Calculated properties

| formula | space group | system | theory | result |
|---|---|---|---|---|
| CaSi2B2O8 | P-1, #2 | evaluated at temperature T = 600 K | r2SCAN | heat-carrier mean free path (median) 2.2 nm; median group speed of heat-conducting phonon modes 4.1 km/s; median τ of heat-carrying phonons 0.64 ps |
| Mg6S5Te | C222, #21 | - | HSE06 | mean atomic volume 24.3 Å^3/atom |